Calculated properties

crystal  space group  method  result
Cu2 S3 Ti1  Cc, No. 9  r²SCAN  field gradient Vzz (Ti) -2.01 ×10²¹ V/m²; field gradient's asymmetry (Ti) 0.68; quadrupole coupling size (Ti) 12.0 MHz; highest NQR line (Ti) 2.45 MHz
Al2 Te4 Zn1  Fd-3m, No. 227  r²SCAN+rVV10  field gradient Vzz (Zn) 0.00 ×10²¹ V/m²; field gradient Vzz (Al) -0.21 ×10²¹ V/m²; field gradient's asymmetry (Al) 0.00; quadrupole coupling size (Al) 0.753 MHz; highest NQR line (Al) 0.226 MHz; field gradient Vzz (Te) 8.89 ×10²¹ V/m²
Ag2 Ce1 Cl8 Pb1  P2/m, No. 10  r²SCAN+rVV10  field gradient Vzz (Ag) 3.38 ×10²¹ V/m²; field gradient's asymmetry (Ag) 0.42; field gradient Vzz (Pb) -26.9 ×10²¹ V/m²; field gradient's asymmetry (Pb) 0.42
Ag1 Br3 Cs1 Tl1  P2$_1$/m, No. 11  r²SCAN+rVV10  field gradient Vzz (Cs) -6.83 ×10²¹ V/m²; field gradient's asymmetry (Cs) 0.77; quadrupole coupling size (Cs) 0.567 MHz; highest NQR line (Cs) 0.114 MHz; field gradient Vzz (Tl) 8.19 ×10²¹ V/m²; field gradient's asymmetry (Tl) 0.29
PbRh2(SeO3)4  P1  r²SCAN  field gradient Vzz (Pb) 15.8 ×10²¹ V/m²; field gradient's asymmetry (Pb) 0.26
In2 Ni2 Sc1  P-3m1, No. 164  r²SCAN  field gradient Vzz (Sc) 6.59 ×10²¹ V/m²; field gradient's asymmetry (Sc) 0.00; quadrupole coupling size (Sc) 35.1 MHz; highest NQR line (Sc) 7.51 MHz; field gradient Vzz (In) -12.2 ×10²¹ V/m²; field gradient's asymmetry (In) 0.00
Li4Al3Ge3O12Br  P-43n  r²SCAN  field gradient Vzz (Li) 0.059 ×10²¹ V/m²; field gradient's asymmetry (Li) 0.00; quadrupole coupling size (Li) 0.057 MHz; highest NQR line (Li) 0.028 MHz; field gradient Vzz (Al) 0.072 ×10²¹ V/m²; field gradient's asymmetry (Al) 0.00
CsCuZrTeSe2  Cmcm  r²SCAN+rVV10  field gradient Vzz (Te) 2.61 ×10²¹ V/m²; field gradient's asymmetry (Te) 0.01; field gradient Vzz (Se) 7.14 ×10²¹ V/m²; field gradient's asymmetry (Se) 0.58
BaH6F8  P-62c  r²SCAN  field gradient Vzz (Ba) -0.44 ×10²¹ V/m²; field gradient's asymmetry (Ba) 0.00; quadrupole coupling size (Ba) 2.50 MHz; highest NQR line (Ba) 1.25 MHz
Cd1 Co4 O8  C2/m, No. 12  r²SCAN+U  field gradient Vzz (Cd) -8.27 ×10²¹ V/m²; field gradient's asymmetry (Cd) 0.52
B1 La1 Ni3 Pt1  P6/mmm, No. 191  r²SCAN  field gradient Vzz (Ni) 3.61 ×10²¹ V/m²; field gradient's asymmetry (Ni) 0.44; quadrupole coupling size (Ni) 14.1 MHz; highest NQR line (Ni) 7.30 MHz; field gradient Vzz (B) -0.38 ×10²¹ V/m²; field gradient's asymmetry (B) 0.00
Y2NiRhB2N2  P-4m2  r²SCAN  field gradient Vzz (Rh) 8.13 ×10²¹ V/m²; field gradient's asymmetry (Rh) 0.00; field gradient Vzz (B) -1.22 ×10²¹ V/m²; field gradient's asymmetry (B) 0.35; quadrupole coupling size (B) 1.20 MHz; highest NQR line (B) 0.611 MHz
Ba2 O6 Re1 Sr1  R-3, No. 148  r²SCAN  field gradient Vzz (Ba) 2.86 ×10²¹ V/m²; field gradient's asymmetry (Ba) 0.09; quadrupole coupling size (Ba) 16.3 MHz; highest NQR line (Ba) 8.16 MHz; field gradient Vzz (Sr) 2.66 ×10²¹ V/m²; field gradient's asymmetry (Sr) 0.03
Ru1 Ta4 W3  Pmmm, No. 47  r²SCAN  field gradient Vzz (Ru) 7.69 ×10²¹ V/m²; field gradient's asymmetry (Ru) 0.17; quadrupole coupling size (Ru) 85.6 MHz; highest NQR line (Ru) 25.5 MHz
Ca3 In3 Pd1 Si2  P-62m, No. 189  r²SCAN  field gradient Vzz (Si) -5.24 ×10²¹ V/m²; field gradient's asymmetry (Si) 0.00
N1 Ni8  Fm-3m, No. 225  r²SCAN  field gradient Vzz (N) 0.00 ×10²¹ V/m²